First-principles data

Task: estimate the r²SCAN result for V2FeB2 (P4/mbm).
Answer: ε′(633 nm) 2.3 and Im(ε) at 633 nm 24

Q: What does r²SCAN give for Mg7Pd2Ga2 (C2/m)?
A: The ε′(633 nm) is -16 and the Im(ε) at 633 nm is 24.

Q: What does r²SCAN give for Fe3Co4Ir (P4/mmm)?
A: The ε′(633 nm) is -3.2 and the Im(ε) at 633 nm is 23.

Q: What does r2SCAN+rVV10 give for AuTeSe4 (C2/m)?
A: The ε′(633 nm) is 11 and the Im(ε) at 633 nm is 17.

Q: What does r²SCAN give for TiMo2C2 (C2/c)?
A: The ε′(633 nm) is 2.5 and the Im(ε) at 633 nm is 24.

Task: estimate the r²SCAN result for HfIrAl (P-62m).
Answer: ε′(633 nm) 12 and Im(ε) at 633 nm 18

Task: estimate the r²SCAN result for HfZrCu2Ga2 (P-6m2).
Answer: ε′(633 nm) 0.04 and Im(ε) at 633 nm 19

Q: What does r²SCAN give for Mg2RhAu6 (C2/m)?
A: The ε′(633 nm) is -8.5 and the Im(ε) at 633 nm is 21.

Task: estimate the r²SCAN result for W3PdB3 (Cmcm).
Answer: ε′(633 nm) 5.8 and Im(ε) at 633 nm 25

Task: estimate the r²SCAN result for MgNi4Zn (F-43m).
Answer: ε′(633 nm) -10 and Im(ε) at 633 nm 19

Q: What does r²SCAN give for CaMgTl2 (Fm-3m)?
A: The ε′(633 nm) is -17 and the Im(ε) at 633 nm is 4.9.

Task: estimate the r²SCAN result for Ti2VAl (P4/mmm).
Answer: ε′(633 nm) 8.7 and Im(ε) at 633 nm 26

Task: estimate the r²SCAN result for MgRh3 (Imm2).
Answer: ε′(633 nm) -15 and Im(ε) at 633 nm 33

Task: estimate the r²SCAN result for Hf3SnB (Cmcm).
Answer: ε′(633 nm) 5.4 and Im(ε) at 633 nm 18

Task: estimate the r²SCAN result for CaMgPt2P2 (Pmc21).
Answer: ε′(633 nm) 13 and Im(ε) at 633 nm 20

Task: estimate the r²SCAN result for Y3Mg2AgAu2In (Amm2).
Answer: ε′(633 nm) -5.6 and Im(ε) at 633 nm 20